Computed values

* TiScLi2S4 (space group P2/m): r2SCAN unit-cell volume 137.1 Å³, number of formula units Z 1, volume per atom 17.14 Å³
* Cd3Sc (space group P63/mmc): r2SCAN+rVV10 unit-cell volume 165.9 Å³, number of atoms in the cell 8, volume per atom 20.74 Å³
* Si (space group C2/m): PET-OMat-S (machine-learned potential) unit-cell volume (16 atoms) 339.8 Å³
* L12 Ir3Ta (space group Pm-3m): r2SCAN+rVV10 unit-cell volume (4 atoms) 59.27 Å³
* ZnY2BaO5 (space group Pnma): LDA unit-cell volume (36 atoms) 473.0 Å³, volume per atom 13.14 Å³
* Ni2IrPtSi4 (space group Pm): PBEsol unit-cell volume (8 atoms) 106.3 Å³, volume per atom 13.28 Å³
* Ta2CN (space group P4/mmm): r2SCAN unit-cell volume 43.44 Å³, number of atoms in the cell 4, volume per atom 10.86 Å³
* AlZn2Cu5 (space group I4/mmm): PET-MAD-S 1.6 (machine-learned potential) unit-cell volume (Z = 2) 196.2 Å³
* KOH (space group R3m): BLYP unit-cell volume (hexagonal axes, Z = 3) 149.3 Å³
* CuAlCo2 (space group P4mm): LDA unit-cell volume (Z = 1) 43.83 Å³
* ordered GeS0.2Se0.6Te0.2 (space group R3m): r2SCAN unit-cell volume (hexagonal axes, 30 atoms) 720.7 Å³, volume per atom 24.02 Å³
* rutile CoF2: PBEsol unit-cell volume 67.64 Å³, number of formula units Z 2, volume per atom 11.27 Å³
* NdB6 (space group Pm-3m): r2SCAN unit-cell volume 70.35 Å³, number of formula units Z 1, volume per atom 10.05 Å³
* Rh2TaB4 (space group Immm): r2SCAN+D3(BJ)+SOC unit-cell volume 130.9 Å³, number of formula units Z 2
* VSe2 (space group P63mc): r2SCAN+D3(BJ) unit-cell volume (Z = 4) 243.5 Å³
* Sr4MgSiTe2Se (space group P63/mmc): r2SCAN+rVV10 unit-cell volume (Z = 2) 577.3 Å³
* GaHf3C2 (space group P63/mmc): PET-MAD-S 1.6 (machine-learned potential) unit-cell volume (Z = 2) 179.0 Å³, volume per atom 14.92 Å³
* hexagonal La2O3 (space group P-3m1): MACE-MPA-0 (machine-learned potential) unit-cell volume (Z = 1) 82.56 Å³
* AgMg2InTe4 (space group I-42m): r2SCAN+rVV10 unit-cell volume (16 atoms) 537.8 Å³
* BaY2CuO5 (space group Pnma): revPBE unit-cell volume 516.6 Å³, number of atoms in the cell 36, volume per atom 14.35 Å³
* Ag3Ti2 (space group I4/mmm): PBEsol unit-cell volume 165.9 Å³, number of formula units Z 2
* PdHf2 (space group I4/mmm): PBEsol unit-cell volume (6 atoms) 112.7 Å³
* Ga3NAsSb (space group Imm2): r2SCAN unit-cell volume 241.2 Å³, number of atoms in the cell 12
* NbZrW (space group Imma): HSE06 unit-cell volume (Z = 4) 229.5 Å³, volume per atom 19.12 Å³
* Ta (space group Im-3m): PBE unit-cell volume (2 atoms) 36.58 Å³
* Ga3Ni4Mn (space group R-3m): r2SCAN unit-cell volume (hexagonal axes, 24 atoms) 287.5 Å³
* Cu5CrAs (space group P4/mmm): PBEsol (remark: not the ground state) unit-cell volume 93.73 Å³, number of formula units Z 1
* BaSnO3 (space group C2/c): rigid-ion Morse (force field) unit-cell volume (Z = 8) 670.0 Å³
* BN (space group Fmm2): r2SCAN+rVV10 unit-cell volume (8 atoms) 71.28 Å³
* LiAuAgPO4 (space group I-4): MACE-MPA-0 (machine-learned potential) unit-cell volume (16 atoms) 207.9 Å³
* PbBi4Ta2O11Te (space group Pmc21): r2SCAN unit-cell volume (38 atoms) 597.4 Å³, volume per atom 15.72 Å³
* SrBaNF (space group R3m): PBE unit-cell volume (hexagonal axes, 12 atoms) 263.9 Å³